DFT results

We ran PET-OMat-S (machine-learned potential) on Nb₈Ru intermetallic [#139] and found that its conventional cell volume is 319.5 Å³, its number of atoms in the cell is 18 and its volume per atom is 17.75 Å³.

We ran PET-OMat-S (machine-learned potential) on HfZrV₂O₈ (hafnium zirconium vanadium oxide) [#6] and found that its cell volume (12 atoms) is 224.4 Å³ and its volume per atom is 18.70 Å³.

We ran LDA on SbInSeTe₂ [#160] and found that its unit-cell volume (hexagonal axes, Z = 3) is 420.2 Å³.

When K₂TlUSe₄ (potassium thallium uranium selenide) [#10] is calculated with r2SCAN+rVV10, the conventional cell volume (8 atoms) is 248.0 Å³ and the volume per atom is 31.00 Å³.

When HfNb₃Si₂C₆ [#156] is calculated with PET-OMAD-S (machine-learned potential), the unit cell volume (12 atoms) is 156.7 Å³.

We ran HSE06+D3 on K2Ca(CO3)2 [R-3m] and found that its cell volume (hexagonal axes, Z = 3) is 442.5 Å³.

We ran LDA on CrN (chromium nitride) [#139] and found that its unit cell volume (4 atoms) is 32.43 Å³.

When In2Al2AsBi3 [P3m1] is calculated with PBEsol, the cell volume V (8 atoms) is 259.1 Å³.

When ordered Al₀.₂₅In₀.₇₅N [#221] is calculated with r²SCAN, the conventional cell volume (8 atoms) is 94.05 Å³.

When BaMgAl3 [F222] is calculated with r²SCAN, the volume of the conventional unit cell is 504.1 Å³, the number of formula units Z is 4 and the volume per atom is 25.20 Å³.

When ScBi₂AsSe₄Te₂ [#8] is calculated with rVV10, the unit-cell volume (20 atoms) is 583.6 Å³.

We ran r²SCAN on PuTcF₇ (plutonium technetium fluoride) [#4] and found that its cell volume V is 281.5 Å³ and its number of formula units Z is 2.